{"compound": "WMoRu2", "space_group": "No. 123", "method": "PBEsol+DMFT", "electronic specific heat coefficient [mJ/(mol K²)]": 11.444}
{"compound": "Sr4MgFe2O6S2", "space_group": "No. 115", "method": "r2SCAN", "phonon entropy at 50 K [J/(mol K)]": 22, "phonon entropy at 100 K [J/(mol K)]": 98, "phonon entropy at 200 K [J/(mol K)]": 250, "phonon entropy at 298 K [J/(mol K)]": 370, "phonon entropy at 600 K [J/(mol K)]": 609, "phonon entropy at 1000 K [J/(mol K)]": 795}
{"compound": "PtCu2Al4", "space_group": "No. 65", "method": "r2SCAN", "softest optical mode frequency at q = 0 (negative if unstable) [cm-1]": 82.43, "directionally averaged linear coefficient of thermal expansion (CTE) at 300 K [ppm/K]": 11.63, "average Grüneisen parameter at 300 K": 1.896, "Cp (300 K) [J/(mol K)]": 162.19, "entropy (298.15 K) [J/(mol K)]": 200.27}
{"compound": "Ge3Sb4", "space_group": "P21/m", "method": "PET-MAD, harmonic, on a structure that the potential relaxed and DFT didn't", "MLIP ratio of the top to the bottom of the first phonon gap (1 if gapless)": 1, "zero-point energy from a machine-learned potential [meV per atom]": 25.5, "MLIP vibrational entropy S_vib at 298 K [J/(mol K)]": 281.4}
{"compound": "Ni4Pt5Ag", "space_group": "P4/mmm", "method": "r2SCAN", "energy above the ground-state hull [meV per atom]": 16, "E_coh [eV per atom]": 5.09, "D(E_F) [per eV per atom]": 0.85, "bare Sommerfeld coefficient [mJ/(mol K²)]": 20.0, "density ρ [g cm⁻³]": 15.93, "formation energy with SOC [eV per atom]": -0.095}
{"compound": "NiRhCo8", "space_group": "P4/m", "method": "PBEsol+DMFT", "electronic specific heat coefficient [mJ/(mol K²)]": 160.1}
{"compound": "Sc4PdPt2Ga", "space_group": "No. 166", "system": "under uniaxial strain of -1.5% in the [0001] direction", "method": "PBEsol+DMFT", "electronic specific heat coefficient [mJ/(mol K²)]": 11.504}
{"compound": "LaZn9Al2", "space_group": "I41/amd", "method": "a learned potential, quasi-harmonic to first order, at constant pressure, without any electrons' part, on a structure that the potential relaxed and DFT didn't", "C_p at 300 K (MLIP) [J/(mol K)]": 296}
{"compound": "non-crystalline Si45Te55", "method": "r2SCAN+rVV10", "remark": "a learned potential made the glass", "vibrational entropy S_vib at 300 K [k_B per atom]": 4.47, "E_ZPE [meV per atom]": 35.9}
{"compound": "La2Zn3Ge4", "space_group": "Cmce", "method": "r2SCAN", "energy above the ground-state hull [meV per atom]": 90, "E_coh [eV per atom]": 3.58, "D(E_F) [per eV per atom]": 0.37, "bare Sommerfeld coefficient [mJ/(mol K²)]": 7.92, "density ρ [g cm⁻³]": 6.92}
{"compound": "Sc5HfGa6", "space_group": "No. 71", "method": "r2SCAN", "energy above the ground-state hull [meV per atom]": 99, "E_coh [eV per atom]": 4.20, "D(E_F) [per eV per atom]": 0.43, "bare Sommerfeld coefficient [mJ/(mol K²)]": 12.4, "density ρ [g cm⁻³]": 6.14, "formation energy with SOC [eV per atom]": -0.571}
{"compound": "Y2Ru5AlSi2", "space_group": "P4/mbm", "method": "r2SCAN", "energy above the ground-state hull [meV per atom]": 29, "E_coh [eV per atom]": 5.96, "D(E_F) [per eV per atom]": 0.57, "bare Sommerfeld coefficient [mJ/(mol K²)]": 13.4, "density ρ [g cm⁻³]": 8.07}